ordered AgCd0.5Zn0.5 [P4/mmm, #123] / PBEsol / electron-phonon-coupling-weighted log-average phonon energy 9.5 meV / λ⟨ω²⟩ 42 meV²
TiHfSi [I4/mmm, #139] / PBEsol / electron-phonon-coupling-weighted log-average phonon energy 21.5 meV / clean-limit London penetration depth 59 nm / clean-limit coherence length 199 nm / relative width of the superconducting gap distribution on the Fermi surface 48 % / λ⟨ω²⟩ 343 meV²
Bi3Ac4Po [Pm-3m, #221] / PBEsol / electron-phonon-coupling-weighted log-average phonon energy 8.7 meV / λ⟨ω²⟩ 19 meV²
NaCl-type ThSe / PBEsol / electron-phonon-coupling-weighted log-average phonon energy 6.0 meV / λ⟨ω²⟩ 38 meV²
L12 Ru3Nb [Pm-3m, #221] / PBEsol / electron-phonon-coupling-weighted log-average phonon energy 18.0 meV / clean-limit London penetration depth 32 nm / clean-limit coherence length 67 nm / relative width of the superconducting gap distribution on the Fermi surface 57 % / λ⟨ω²⟩ 277 meV²
Pb6TlS7 [R-3, #148] / PBEsol / electron-phonon-coupling-weighted log-average phonon energy 11.0 meV / clean-limit London penetration depth 105 nm / clean-limit coherence length 111 nm / relative width of the superconducting gap distribution on the Fermi surface 27 % / λ⟨ω²⟩ 125 meV²
BiLa2Te [R-3m, #166] / PBEsol / electron-phonon-coupling-weighted log-average phonon energy 10.8 meV / λ⟨ω²⟩ 35 meV²
CuBa2S2Cl2 [I4/mmm, #139] / PBEsol / electron-phonon-coupling-weighted log-average phonon energy 14.5 meV / λ⟨ω²⟩ 134 meV²